Simulation summary

Crystal; Space group; Case; Method; Result
Mg14AgSn; P4/mmm; -; r²SCAN; K0 43 GPa
Sr3In2O5Br2; #139; -; HSE; "calculated smallest valence-to-conduction band separation at the same k-point 4.22 eV; calculated Eg^SOC 3.22 eV"
YGaS3; #40; -; r2SCAN+rVV10; ΔEf -1.56 eV per atom
La4PTeS2; P2/m; -; r2SCAN+rVV10; "hyperbolic bandwidth 0.00 eV; mean imaginary part of the interband dielectric function from 800 to 2500 nm 15"
SrRuF6; #2; -; r²SCAN; "absolute value of the nuclear quadrupole coupling constant of ruthenium 248 MHz; Ru NQR frequency ν_NQR (highest line) 74.3 MHz"
Ti2RuPdSb2; #122; -; r²SCAN; "Raman shift of the strongest line 211 1/cm; integrated intensity of the strongest Raman line as a percentage of the total 30; scattering efficiency of the strongest Raman line 5100 ×10⁻⁹ per cm per sr; total Raman efficiency S_tot 17000 ×10⁻⁹ per cm per sr; mean ε∞ 19.21"
Cu4ScS4; I-42m; -; r²SCAN; "reflectance at a wavelength of 450 nm 29 %; reflectance at a wavelength of 550 nm 21 %; reflectance at a wavelength of 633 nm 19 %; reflectance at a wavelength of 650 nm 19 %"
SrCaPd2Sn4; Amm2; -; r²SCAN; "per-atom electron population of the occupied Pd(4d) states 9.4; Pd 4d-band center vs. EF (occupied states) -3.52 eV; per-atom electron population of the occupied Sn(5s) states 1.6; Sn 5s-band center vs. EF (occupied states) -7.38 eV; per-atom electron population of the occupied Sn(5p) states 3.0; Sn 5p-band center vs. EF (occupied states) -2.88 eV"
Nb2HfC3; Immm; -; PET-MAD-S 1.6 (machine-learned potential); "G_Hill 184.0 GPa; Hill Young's modulus EH 448.8 GPa; VRH Poisson's ratio 0.220; longitudinal wave velocity of the polycrystalline aggregate 7.309 km/s; aggregate shear-wave velocity VS 4.380 km/s; elastic Debye temperature θD 638.2 K"
ordered TeOI3.5Br0.5; #1; -; r2SCAN+rVV10; cell volume per atom 37.5 Å3/atom
BaAl(BO3)F2 (BABF); #190; -; r²SCAN; "first-neighbor distance r(B–O) 1.37 Å; first-neighbor distance r(Al–O) 1.79 Å; first-neighbor distance r(Al–F) 1.84 Å; first-neighbor distance r(Ba–F) 2.87 Å"
CuH10C10P2O2I; #5; mobile electrons; r2SCAN with spin–orbit coupling; "highest power factor normalised by the relaxation time at 300 K 6.1 ×10¹⁰ W/(m K² s); highest power factor normalised by the relaxation time at 600 K 9.0 ×10¹⁰ W/(m K² s); highest power factor normalised by the relaxation time at 900 K 10 ×10¹⁰ W/(m K² s)"